First-principles data

Crystal, Space group, System, Method, Remark, Result, experiment
Sr(BF4)2, P-3m1, -, r²SCAN+rVV10 and r²SCAN, -, frequency of the strongest IR mode 993 cm⁻¹; absolute infrared intensity of the most intense band 3018 km/mol; total IR intensity 4739 km/mol; highest LO frequency of the IR-active modes 1248 cm⁻¹, -
NaCoF3, Cmcm, -, r²SCAN+U, -, E above hull 15 meV atom⁻¹; theoretical density 4.05 g/cc, -
orthorhombic Na3BaSr2Bi3, Amm2, -, r²SCAN+rVV10, -, mean atoms-in-molecules (AIM) basin volume for Na 10.9 Å³; mean atoms-in-molecules (AIM) basin volume for Ba 32.2 Å³; mean atoms-in-molecules (AIM) basin volume for Sr 23.8 Å³; mean atoms-in-molecules (AIM) basin volume for Bi 64.8 Å³, -
tetragonal Mn2NiAl3 (110), P4/mmm, 7.8 Å slab, LDA, -, D(E) averaged from about 0.2 eV below to about 0.2 eV above E_F 0.702 states/eV per atom; spin polarization near the Fermi level -25.99 %; largest local magnetic moment (spin contribution) 3.126 Bohr magnetons, -
rhombohedral RbSn2(PO4)3, R-3, "missing Sn atom (v_Sn), 6c site (0, 0, 0.34)", r²SCAN with HSE06 band edges, -, unpaired-spin count for q = -3 1; unpaired-spin count for q = -4 0.00, -
tetragonal Mg4SiSn, P4/mmm, -, r²SCAN+SOC, -, V/N 23.4 Å3/atom, -
TiCoSb(100) [F-43m] on a MgGeP2(001) [I-42d] substrate, -, -, r²SCAN+rVV10, -, smallest cross-interface atomic separation 2.17 Å, -
triclinic KC6O3NH2Cl2, P-1, conduction electrons, HSE06 with spin–orbit coupling, "The electrons are so heavy that they may hop rather than move in bands, which the calculation assumes", peak thermoelectric power factor per relaxation time at 300 K 3.0 ×10¹⁰ W/(m K² s); peak thermoelectric power factor per relaxation time at 600 K 2.7 ×10¹⁰ W/(m K² s); peak thermoelectric power factor per relaxation time at 900 K 2.1 ×10¹⁰ W/(m K² s), -
orthorhombic CuZnIn2, Amm2, -, r²SCAN, -, n(Cu 3d) per atom summed over filled states 9.7; mean energy of the filled copper 3d states measured from the Fermi level -3.35 eV; n(Zn 3d) per atom summed over filled states 9.9; mean energy of the filled zinc 3d states measured from the Fermi level -7.87 eV; n(In 5s) per atom summed over filled states 1.4; mean energy of the filled indium 5s states measured from the Fermi level -5.14 eV, -
orthorhombic TlCaInSe3, Cmcm, -, r²SCAN+rVV10, -, principal EFG component V_zz at the Tl site -3.31 ×10²¹ V/m²; asymmetry parameter of the electric field gradient at Tl 0.01; principal EFG component V_zz at the Ca site 1.79 ×10²¹ V/m²; asymmetry parameter of the electric field gradient at Ca 0.00; magnitude of e²qQ/h at the Ca site 1.76 MHz; max. NQR freq. (Ca) 0.378 MHz, -
rhombohedral Sr6ScCr(BO3)6, R-3, -, r²SCAN+U, -, shear modulus μ 53.0 GPa; tensile modulus 134 GPa; Poisson's ratio ν 0.27; theoretical density 4.25 g/cc; bulk modulus (K) 95.1 GPa; universal anisotropy index (5G_V/G_R + K_V/K_R − 6) 0.30, -
triclinic Al3As2Sb, P1, "Zn substitutional on Al (Zn_Al) (site 4 of 6), 1 out of 12", TPSS, doubtful: it includes the strain energy of another functional's geometry, substitution energy 0.90 eV, -
tetragonal AgCu2AsS4, I-42m, conduction electrons, r²SCAN with spin–orbit coupling, "The undoped crystal's own electrons and holes change the coefficient by 10 μV/K or more up to 10¹⁸ per cm³ at 600 K and up to 10¹⁹ at 900 K, and the second set's often at heavier doping and lower temperature too. Those values hang on the gap, and on giving electrons and holes the same relaxation time. r2SCAN usually makes a gap too narrow. HSE06 gives these bands a gap of 1.21 eV", peak thermoelectric power factor per relaxation time at 300 K 6.0 ×10¹⁰ W/(m K² s); peak thermoelectric power factor per relaxation time at 600 K 17 ×10¹⁰ W/(m K² s); peak thermoelectric power factor per relaxation time at 900 K 28 ×10¹⁰ W/(m K² s), -
orthorhombic C3H7MnNO6, Pna21, -, r²SCAN+U+rVV10, -, average Bader charge of N -1.18 e; average Bader charge of H 0.31 e; average Bader charge of Mn 1.61 e; average Bader charge of C 1.72 e; average Bader charge of O -1.30 e, -
monoclinic Ba6Te3SeS2, C2/m, "H interstitial defect (H_i), growth conditions giving the lowest defect formation energy", r²SCAN+rVV10 with HSE06 band edges, -, defect formation enthalpy with the Fermi energy at midgap 1.53 eV, -
BeO, F-43m, -, GGA-PBEsol, doubtful: two programs disagree under PBEsol, isotropically averaged linear thermal expansion coefficient (TEC) at 300 K 4.329 ppm/°C; Grüneisen parameter at 300 K 0.913, "BeO (P63mc): linear thermal expansion coefficient 9 10⁻⁶/K (average value); BeO (bromellite, P63mc): Grüneisen parameter 1.27 (298 K)"